Calculated properties

When Pt3Cs2S4 (#69) is calculated with r2SCAN with spin–orbit coupling, the intrinsic thermopower at 900 K is -458 uV/K.